First-principles data

crystal & symmetry & method & result \\
\hline
Sr3Ta6Si4O26 & P-62m & r2SCAN & strontium phonon band centre 89 cm^-1; tantalum phonon band centre 181 cm^-1; silicon phonon band centre 607 cm^-1; oxygen phonon band centre 464 cm^-1 \\
orthorhombic SmAlO3 & - & r2SCAN & samarium phonon band centre 139 cm^-1; aluminum phonon band centre 436 cm^-1; oxygen phonon band centre 462 cm^-1 \\